Computed values

Formula	Space group	Functional	Polycrystalline longitudinal sound velocity [km/s]	Shear-wave speed in the polycrystal [km/s]	Debye characteristic temperature from elastic data [K]
Ti<sub>6</sub>PdSb<sub>2</sub>	P-62m	PBEsol, from the elastic constants	5.71	3.08	393
SrV2O6	C2/m	r²SCAN+rVV10, from the elastic constants	4.25	2.42	264
SrUO<sub>4</sub>	R-3m	r²SCAN, from the elastic constants	5.30	2.65	364